Calculated properties

Formula  Space group  Method  S_vib at 50 K [J/(mol K)]  S_vib at 100 K [J/(mol K)]  S_vib at 200 K [J/(mol K)]  S_vib at 298 K [J/(mol K)]  S_vib at 600 K [J/(mol K)]  S_vib at 1000 K [J/(mol K)]  expt.
D022 TaAl3  I4/mmm  DFT (r2SCAN)  4.0  20.8  61.2  93.6  158.4  208.4  -
NiIn2Se4  P1  r2SCAN+rVV10  44.8  110.6  209.3  274.4  392.7  481.6  -
orthorhombic LiCrCl4  Imma, no. 74  r2SCAN+U  14.4  49.2  119.4  171.0  270.0  345.6  -
tetragonal Ta2Se  P4/nmm, no. 129  r2SCAN+rVV10  10.5  36.9  79.5  107.4  158.7  196.5  -
Bi3FeO7  P21  r2SCAN+U  30  86  190  274  447  583  -
triclinic Pb2Se5  P1, no. 1  r2SCAN+rVV10  78.4  163.8  272.3  338.8  459.2  548.1  -
orthorhombic C7H5CuN3O2  Pnma, no. 62  r2SCAN+rVV10  27  72  153  221  396  567  -
rhombohedral Ag6(PF6)F6  R-3, no. 148  DFT (r2SCAN)  144  293  509  661  963  1199  -
orthorhombic La2ZrO5  Pnma, no. 62  DFT (r2SCAN)  17.6  54.4  129.6  190.4  316.0  414.4  -
monoclinic LaGaSe2  Cm, no. 8  r2SCAN+rVV10  19.2  59.6  118.4  156.0  224.4  275.2  -
Ag2TiI6O18  R-3  DFT (r2SCAN)  97  240  486  680  1088  1418  -
KLiN2H4S2O6  P21  DFT (r2SCAN)  30  86  181  258  440  605  -
tetragonal CsNi(CN)2Cl  I4/mmm, no. 139  DFT (r2SCAN)  34.3  78.4  147.7  198.8  301.0  382.2  -
YInSe3  P3m1  r2SCAN+rVV10  30.0  78.0  149.5  196.0  281.0  344.5  -
cryolite-type Na3ScCl6  -  DFT (r2SCAN)  49  137  275  367  536  662  -
monoclinic CsSr(N3)3  C2/c, no. 15  DFT (r2SCAN)  37  103  206  277  425  547  -
orthorhombic scandium(III) telluride (Sc2Te3)  Immm, no. 71  r2SCAN+rVV10  30.5  81.0  153.5  200.5  286.0  349.0  -
MoOF4  P21/c  r2SCAN+rVV10  21.0  52.8  108.6  151.2  240.6  313.2  standard entropy 151 J/(mol K) (298 K)
monoclinic manganese bismuth selenide (Bi2MnSe4)  C2/m, no. 12  r2SCAN+rVV10  53.9  132.3  238.7  305.9  426.3  514.5  -
orthorhombic Bi2CoRuO8  Cmmm, no. 65  r2SCAN+U  17  62  164  251  434  582  -
monoclinic K2MnP2S6  P21/c, no. 14  r2SCAN+rVV10  53  134  262  353  530  668  -
monoclinic NaBaP3O6N3H3  C2/m, no. 12  DFT (r2SCAN)  26  78  180  267  471  653  -
trigonal BaMnIrO6  P312, no. 149  r2SCAN+U  18.9  54.0  123.3  183.6  316.8  425.7  -
TaMnIrAl  F-43m  DFT (r2SCAN)  6.0  27.6  73.6  107.6  173.6  224.0  -